Calculated properties

Within r2SCAN meta-GGA, Rh2Ge (Pnma) is found to have a shortest Rh–Ge bond length of 2.47 Å.
GaPd₅P (P4/mmm, #123) was studied in r2SCAN meta-GGA, where its shortest Pd–P bond length equals 2.41 Å and its shortest Pd–Ga bond length equals 2.76 Å.
Ba2Fe3O8 (P-1) was studied in r²SCAN+U, where its shortest Fe–O bond length equals 1.78 Å and its shortest Ba–O bond length equals 2.62 Å.
RhAuCl₄ (C2/c, #15) was studied in r²SCAN+rVV10, where its shortest Au–Cl bond length equals 2.27 Å and its shortest Rh–Cl bond length equals 2.34 Å.
YIrZn2 (Pnma) was studied in r2SCAN meta-GGA, where its shortest Ir–Zn bond length equals 2.55 Å and its shortest Y–Ir bond length equals 2.78 Å.
Within r2SCAN meta-GGA, Y₄LaS₆ (Cmcm, #63) is found to have a shortest Y–S bond length of 2.72 Å and a shortest La–S bond length of 2.87 Å.
Sn₆Rh₄Y (I4̄2m, #121) was studied in r2SCAN meta-GGA, where its shortest Rh–Sn bond length equals 2.58 Å and its shortest Y–Rh bond length equals 3.17 Å.
Sn₂Co₂Ca₂C (C2/m, #12) was studied in r2SCAN meta-GGA, where its shortest Co–C bond length equals 1.72 Å, its shortest Co–Sn bond length equals 2.52 Å and its shortest Ca–C bond length equals 2.72 Å.
NpPtKS₃ (Cmcm, #63) was studied in r2SCAN meta-GGA, where its shortest Pt–S bond length equals 2.36 Å, its shortest Np–S bond length equals 2.73 Å and its shortest K–S bond length equals 3.25 Å.
ZnPO₃F (P1̄, #2) was studied in r2SCAN meta-GGA, where its shortest P–O bond length equals 1.49 Å, its shortest P–F bond length equals 1.55 Å and its shortest Zn–O bond length equals 1.90 Å.
Ni₂CaB (P6₂22, #180) was studied in r2SCAN meta-GGA, where its shortest Ni–B bond length equals 2.02 Å and its shortest Ca–Ni bond length equals 2.76 Å.
Fe₈HfSc₃ (R3m, #160) was studied in r2SCAN meta-GGA, where its shortest Fe–Fe distance equals 2.48 Å, its shortest Hf–Fe bond length equals 2.90 Å and its shortest Sc–Fe bond length equals 2.90 Å.